First-principles data

r²SCAN gives the NbNi$_{2}$(10$\bar{1}$0) surface in P6$_{3}$/mmc, No. 194 (8.2 Å thin film) a work function φ of 4.28 eV.
r²SCAN gives silver indium disulfide in I$\bar{4}$2d, No. 122 (remark: a coarse k-mesh leaves it low) an electronic dielectric constant of 6.4.
r²SCAN predicts that NbPd$_{3}$Zn$_{2}$ in P4/mmm, No. 123 has a 11 component of the elastic stiffness tensor in Voigt notation of 280 GPa, a 12 component of the elastic stiffness tensor in Voigt notation of 97.7 GPa, a 13 component of the elastic stiffness tensor in Voigt notation of 155 GPa, a 33 component of the elastic stiffness tensor in Voigt notation of 214 GPa, a 44 component of the elastic stiffness tensor in Voigt notation of 100 GPa and a 66 component of the elastic stiffness tensor in Voigt notation of 55.3 GPa.
r²SCAN+rVV10 shifted to the HSE06 gap gives C$_{12}$H$_{14}$Br$_{2}$CuN$_{2}$ in P2$_{1}$/c, No. 14 a direct absorption onset at α = 1 μm⁻¹ of 2.90 eV, a calculated absorption onset energy minus bandgap of 0.01 eV, a direct absorption onset at α = 10 μm⁻¹ of 4.42 eV, an absorption coefficient at 589 nm from direct transitions of 0.00 per μm and an ideal PCE at 0.5 μm absorber thickness (direct transitions only) of 2.5 %.
r²SCAN gives SrLaAu$_{4}$ in Immm, No. 71 a color coordinate L* of 78, an a* of -4, a colour coordinate b* of 16 and a chroma in the CIE L*a*b* colour space of 17.
r²SCAN gives Cu$_{2}$Au$_{2}$Sb in P4/mbm, No. 127 an Im ε$_{inter}$ at ħω = 0.5 eV of 47, an Im ε$_{inter}$ at ħω = 0.75 eV of 52, an Im ε$_{inter}$ at ħω = 1 eV of 57, an Im ε$_{inter}$ at ħω = 1.25 eV of 50, an Im ε$_{inter}$ at ħω = 1.5 eV of 36 and an Im ε$_{inter}$ at ħω = 2 eV of 20.
r²SCAN+rVV10 predicts that CsNa$_{2}$CuS$_{2}$ in I4/mmm, No. 139 has a formation energy from the elements of -1.07 eV/atom.
r²SCAN+rVV10 gives the titanium tritelluride(100) surface in P2$_{1}$/m, No. 11 a surface energy σ of 0.26 J/m2.
r²SCAN with HSE06 band edges gives Ta2Ni on O-terminated diamond(111) (remark: this method failed its lab check) an electron Schottky barrier of 3.28 eV and a hole Schottky barrier of 2.01 eV.
r²SCAN+rVV10 predicts that AgFe$_{2}$GaTe$_{4}$ in I$\bar{4}$2m, No. 121 has an ab-plane hole mass of 0.91 m_0 and an effective mass of holes in the c direction of 5.3 m_0.
r²SCAN gives La$_{2}$Pt$_{3}$CuSb$_{4}$ in P$\bar{4}$m2, No. 115 a color coordinate L* of 77, an a* of -3, a colour coordinate b* of 1 and a chroma in the CIE L*a*b* colour space of 3.
r²SCAN predicts that Ca$_{2}$Ag$_{3}$ZnGa$_{4}$ in P$\bar{4}$m2, No. 115 has a magnitude of C$_{Q}$(Zn) of 2.62 MHz and a highest pure quadrupole resonance frequency of zinc of 0.787 MHz.
r²SCAN+U gives LiFeInF$_{6}$ in P4$_{2}$nm, No. 102 an energy above hull (E$_{hull}$) of 10 meV per atom and a density ρ of 4.42 g/cc.
r²SCAN + SOC gives Cs$_{2}$Au$_{2}$SeS in Amm2, No. 38 a r²SCAN energy gap with spin-orbit interaction of 2.01 eV.
r²SCAN with HSE06 band edges predicts that Fe incorporated on the Sn sublattice (FeSn) in In$_{2}$SnO$_{5}$ in Cmcm, No. 63 (remark: further charges may be stable) has a donor level (+/0) above E$_{v}$ of 1.16 eV, a donor ionization energy (+/0) of 1.76 eV and an acceptor ionization energy (0/−) of 2.16 eV.
r²SCAN with HSE06 band edges gives Li incorporated on the Sr sublattice (LiSr) in SrMg$_{2}$N$_{2}$ in P$\bar{3}$m1, No. 164 (remark: further charges may be stable) an acceptor ionization energy (0/−) of 0.32 eV and an acceptor level (0/−) below E$_{c}$ of 2.60 eV.
r²SCAN+U gives ZnCoAl4O8 in F-43m a mean combined spin moment of each Co atom and the polarization it induces of 3 μ_B.
r²SCAN + SOC gives Yb4Mg4Fe3H22 in P-43m (remark: The undoped crystal's own electrons and holes change the coefficient by 10 μV/K or more up to 10²¹ per cm³ at 300 K, up to 10²¹ at 600 K and up to 10²¹ at 900 K, and the second set's often at heavier doping and lower temperature too. Those values, of which some even have their sign reversed, hang on the gap, and on giving electrons and holes the same relaxation time. r2SCAN can close a real gap. HSE06 gives these bands a gap of 1.35 eV; The holes are so heavy that they may hop rather than move in bands, which the calculation assumes) a Seebeck coefficient at zero doping and T = 300 K of -102 μV/K, a Seebeck coefficient at zero doping and T = 600 K of -104 μV/K and a Seebeck coefficient at zero doping and T = 900 K of -104 μV/K.
r²SCAN predicts that IrSiTe in P2$_{1}$/c, No. 14 (at 300 kelvin) has a 50% thermal conductivity accumulation frequency of 69 cm^-1 and a 90% thermal conductivity accumulation frequency of 115 cm^-1.
r²SCAN+rVV10 gives GeSb$_{4}$Te$_{6}$S in P$\bar{3}$m1, No. 164 a formation energy from the elements of -0.14 eV/atom.
r²SCAN gives BaPtCd$_{2}$ in Cmcm, No. 63 a (ρλ)_max (worst transport axis) of 34.8 ×10⁻¹⁶ Ω m².
r²SCAN predicts that NaTa$_{3}$O$_{8}$ in Ibam, No. 72 has a frequency-pressure slope of the highest phonon mode of 5.4 cm-1/GPa, a Grueneisen coefficient of the highest-lying vibrational mode of 1.32 and a K of 213 GPa.
HSE06 predicts that Co incorporated on the Al site (CoAl) in glassy ZrAlO (atomic ratio Zr:Al:O = 18.2:18.2:63.6) (remark: this method missed its lab check; a learned potential made the glass) has a σ of the vertical level E − E$_{V}$ over sites, q = +1 → 0 of 0.29 eV, a σ of the vertical level E − E$_{V}$ over sites, q = 0 → -1 of 0.66 eV, a σ of the vertical level E − E$_{V}$ over sites, q = -1 → 0 of 0.24 eV and a σ of the vertical level E − E$_{V}$ over sites, q = -2 → -1 of 0.29 eV.
r²SCAN+rVV10 predicts that stannous sulfide in Cmcm, No. 63 has a 5s orbital population per Sn atom (occupied states) of 1.8, a mean energy of the filled tin 5s states measured from the valence band edge of -5.54 eV, a 5p orbital population per Sn atom (occupied states) of 1.8, a 3p orbital population per S atom (occupied states) of 4.6 and a mean energy of the filled sulfur 3p states measured from the valence band edge of -2.99 eV.